DFT results

Formula	Space group	Case	Theory	Remark	Result
Ba3Ga2Ge4O14	P321	holes	r2SCAN + spin-orbit coupling	The holes are so heavy that they may hop rather than move in bands, which the calculation assumes	largest ratio of power factor to scattering time at 300 K 9.0 ×10¹⁰ W/(m K² s); largest ratio of power factor to scattering time at 600 K 13 ×10¹⁰ W/(m K² s); largest ratio of power factor to scattering time at 900 K 14 ×10¹⁰ W/(m K² s)
indium aluminum arsenide (InAl2As3)	Cc	hole carriers	HSE06 + spin-orbit coupling	-	peak τ-scaled power factor σS²/τ at 300 K under the constraint abs(S) ≥ 100 μV K⁻¹ 7.4 ×10¹⁰ W/(m K² s); peak τ-scaled power factor σS²/τ at 600 K under the constraint abs(S) ≥ 100 μV K⁻¹ 31 ×10¹⁰ W/(m K² s)
RbTl(SO4)2	R32	hole carriers	r2SCAN + spin-orbit coupling	-	largest ratio of power factor to scattering time at 300 K 9.5 ×10¹⁰ W/(m K² s); largest ratio of power factor to scattering time at 600 K 15 ×10¹⁰ W/(m K² s); largest ratio of power factor to scattering time at 900 K 16 ×10¹⁰ W/(m K² s)
Sn3SeS2	P-3m1	holes	HSE06 + spin-orbit coupling	-	peak τ-scaled power factor σS²/τ at 600 K under the constraint abs(S) ≥ 100 μV K⁻¹ 30 ×10¹⁰ W/(m K² s); peak τ-scaled power factor σS²/τ at 900 K under the constraint abs(S) ≥ 100 μV K⁻¹ 82 ×10¹⁰ W/(m K² s)
beryllium oxide (BeO)	F-43m	hole carriers	HSE06 + spin-orbit coupling	-	largest ratio of power factor to scattering time at 300 K 29 ×10¹⁰ W/(m K² s); largest ratio of power factor to scattering time at 600 K 71 ×10¹⁰ W/(m K² s); largest ratio of power factor to scattering time at 900 K 110 ×10¹⁰ W/(m K² s)
Ba2CdUO6	Fm-3m	electrons	HSE06 + spin-orbit coupling	The electrons are so heavy that they may hop rather than move in bands, which the calculation assumes	largest ratio of power factor to scattering time at 300 K 0.38 ×10¹⁰ W/(m K² s); largest ratio of power factor to scattering time at 600 K 0.19 ×10¹⁰ W/(m K² s); largest ratio of power factor to scattering time at 900 K 0.14 ×10¹⁰ W/(m K² s)
zirconium nickel antimonide (Zr3Ni3Sb4)	I-43d	hole carriers	r2SCAN + spin-orbit coupling	The undoped crystal's own electrons and holes change the coefficient by 10 μV/K or more up to 10¹⁹ per cm³ at 600 K and up to 10²⁰ at 900 K, and the second set's often at heavier doping and lower temperature too. Those values, of which some even have their sign reversed, hang on the gap, and on giving electrons and holes the same relaxation time. HSE06 gives these bands a gap of 0.55 eV	largest ratio of power factor to scattering time at 300 K 21 ×10¹⁰ W/(m K² s); largest ratio of power factor to scattering time at 600 K 35 ×10¹⁰ W/(m K² s); largest ratio of power factor to scattering time at 900 K 37 ×10¹⁰ W/(m K² s)
NaGaCl4	P212121	holes	HSE06 + spin-orbit coupling	The holes are so heavy that they may hop rather than move in bands, which the calculation assumes	largest ratio of power factor to scattering time at 300 K 5.8 ×10¹⁰ W/(m K² s); largest ratio of power factor to scattering time at 600 K 7.7 ×10¹⁰ W/(m K² s); largest ratio of power factor to scattering time at 900 K 7.8 ×10¹⁰ W/(m K² s)
Bi3SbO7	P-1	holes	HSE06 + spin-orbit coupling	-	largest ratio of power factor to scattering time at 300 K 11 ×10¹⁰ W/(m K² s); largest ratio of power factor to scattering time at 600 K 12 ×10¹⁰ W/(m K² s); largest ratio of power factor to scattering time at 900 K 13 ×10¹⁰ W/(m K² s)
bismuth copper selenide (BiCuSe2)	Pnma	conduction electrons	r2SCAN + spin-orbit coupling	The undoped crystal's own electrons and holes change the coefficient by 10 μV/K or more up to 10¹⁹ per cm³ at 600 K and up to 10²⁰ at 900 K, and the second set's often at heavier doping and lower temperature too. Those values hang on the gap, and on giving electrons and holes the same relaxation time. r2SCAN usually makes a gap too narrow	largest ratio of power factor to scattering time at 300 K 24 ×10¹⁰ W/(m K² s); largest ratio of power factor to scattering time at 600 K 50 ×10¹⁰ W/(m K² s); largest ratio of power factor to scattering time at 900 K 65 ×10¹⁰ W/(m K² s)
half-Heusler ScNiSb	F-43m	conduction electrons	HSE06 + spin-orbit coupling	-	largest ratio of power factor to scattering time at 300 K 19 ×10¹⁰ W/(m K² s); largest ratio of power factor to scattering time at 600 K 50 ×10¹⁰ W/(m K² s); largest ratio of power factor to scattering time at 900 K 84 ×10¹⁰ W/(m K² s)
Cd3ZnO4	Pmn21	electrons	HSE06 + spin-orbit coupling	-	largest ratio of power factor to scattering time at 300 K 1.7 ×10¹⁰ W/(m K² s); largest ratio of power factor to scattering time at 600 K 4.7 ×10¹⁰ W/(m K² s); largest ratio of power factor to scattering time at 900 K 8.5 ×10¹⁰ W/(m K² s)
BaCaGeS4	P2_1/m	hole carriers	HSE06 + spin-orbit coupling	-	largest ratio of power factor to scattering time at 300 K 11 ×10¹⁰ W/(m K² s); largest ratio of power factor to scattering time at 600 K 20 ×10¹⁰ W/(m K² s); largest ratio of power factor to scattering time at 900 K 28 ×10¹⁰ W/(m K² s)
Y3PO3	C2/m	electrons	HSE06 + spin-orbit coupling	-	largest ratio of power factor to scattering time at 300 K 15 ×10¹⁰ W/(m K² s); largest ratio of power factor to scattering time at 600 K 24 ×10¹⁰ W/(m K² s); largest ratio of power factor to scattering time at 900 K 28 ×10¹⁰ W/(m K² s)
copper indium titanium sulfide (CuInTiS4)	Imma	conduction electrons	r2SCAN + spin-orbit coupling	The undoped crystal's own electrons and holes change the coefficient by 10 μV/K or more up to 10¹⁹ per cm³ at 300 K, up to 10²⁰ at 600 K and up to 10²⁰ at 900 K, and the second set's often at heavier doping and lower temperature too. Those values, of which some even have their sign reversed, hang on the gap, and on giving electrons and holes the same relaxation time. r2SCAN can close a real gap. HSE06 gives these bands a gap of 0.58 eV	largest ratio of power factor to scattering time at 300 K 5.3 ×10¹⁰ W/(m K² s); largest ratio of power factor to scattering time at 600 K 13 ×10¹⁰ W/(m K² s); largest ratio of power factor to scattering time at 900 K 18 ×10¹⁰ W/(m K² s)
Ba2Ca2As2O	I4/mmm	conduction electrons	HSE06 + spin-orbit coupling	-	largest ratio of power factor to scattering time at 300 K 2.9 ×10¹⁰ W/(m K² s); largest ratio of power factor to scattering time at 600 K 7.8 ×10¹⁰ W/(m K² s); largest ratio of power factor to scattering time at 900 K 13 ×10¹⁰ W/(m K² s)
Ga2Te2Se	Cc	hole carriers	HSE06 + spin-orbit coupling	-	peak τ-scaled power factor σS²/τ at 300 K under the constraint abs(S) ≥ 100 μV K⁻¹ 3.4 ×10¹⁰ W/(m K² s)
MgGe2O5	P-1	electrons	r2SCAN + spin-orbit coupling	-	largest ratio of power factor to scattering time at 300 K 2.4 ×10¹⁰ W/(m K² s); largest ratio of power factor to scattering time at 600 K 6.6 ×10¹⁰ W/(m K² s); largest ratio of power factor to scattering time at 900 K 12 ×10¹⁰ W/(m K² s)
Y2GeNbN5	Cmc2_1	conduction electrons	HSE06 + spin-orbit coupling	-	largest ratio of power factor to scattering time at 300 K 3.9 ×10¹⁰ W/(m K² s); largest ratio of power factor to scattering time at 600 K 11 ×10¹⁰ W/(m K² s); largest ratio of power factor to scattering time at 900 K 20 ×10¹⁰ W/(m K² s)
stannite-type Cu2MgSnS4	-	conduction electrons	HSE06 + spin-orbit coupling	-	largest ratio of power factor to scattering time at 300 K 1.8 ×10¹⁰ W/(m K² s); largest ratio of power factor to scattering time at 600 K 6.0 ×10¹⁰ W/(m K² s); largest ratio of power factor to scattering time at 900 K 14 ×10¹⁰ W/(m K² s)
SrCa2SbN	P4/mmm	hole carriers	HSE06 + spin-orbit coupling	-	peak τ-scaled power factor σS²/τ at 600 K under the constraint abs(S) ≥ 100 μV K⁻¹ 10 ×10¹⁰ W/(m K² s); peak τ-scaled power factor σS²/τ at 900 K under the constraint abs(S) ≥ 100 μV K⁻¹ 20 ×10¹⁰ W/(m K² s)
Ca2NF	Fd-3m	hole carriers	r2SCAN + spin-orbit coupling	The holes are so heavy that they may hop rather than move in bands, which the calculation assumes	largest ratio of power factor to scattering time at 300 K 27 ×10¹⁰ W/(m K² s); largest ratio of power factor to scattering time at 600 K 28 ×10¹⁰ W/(m K² s); largest ratio of power factor to scattering time at 900 K 27 ×10¹⁰ W/(m K² s)
LaTeF	P6_3/mmc	conduction electrons	r2SCAN + spin-orbit coupling	-	largest ratio of power factor to scattering time at 300 K 2.3 ×10¹⁰ W/(m K² s); largest ratio of power factor to scattering time at 900 K 20 ×10¹⁰ W/(m K² s)
rock salt AgBr	-	conduction electrons	r2SCAN + spin-orbit coupling	-	largest ratio of power factor to scattering time at 300 K 1.9 ×10¹⁰ W/(m K² s); largest ratio of power factor to scattering time at 600 K 5.4 ×10¹⁰ W/(m K² s); largest ratio of power factor to scattering time at 900 K 9.7 ×10¹⁰ W/(m K² s)